crystal, space group, method, result
Ba3Ir4Zn4, I-43m, r2SCAN, decomposition energy (negative if stable) 36 meV per atom; DOS at EF 0.05 per eV per atom
HgIn4Ge4Si5As6, Cc, r2SCAN, decomposition energy (negative if stable) 97 meV per atom